Q: What does r²SCAN give for ZrNi₄Zn₃ (space group No. 51)?
A: The electric field gradient Vzz at Zr is -2.55 ×10²¹ V/m², the ηQ(Zr) is 0.22, the Zr quadrupolar coupling magnitude is 10.9 MHz and the highest pure quadrupole resonance frequency of zirconium is 3.23 MHz.

Task: estimate the r²SCAN result for Zr₅Si₂Bi₂ (space group No. 64).
Answer: electric field gradient Vzz at Si 2.17 ×10²¹ V/m², ηQ(Si) 0.24, electric field gradient Vzz at Bi 17.7 ×10²¹ V/m², ηQ(Bi) 0.35, Bi quadrupolar coupling magnitude 180 MHz and highest pure quadrupole resonance frequency of bismuth 29.7 MHz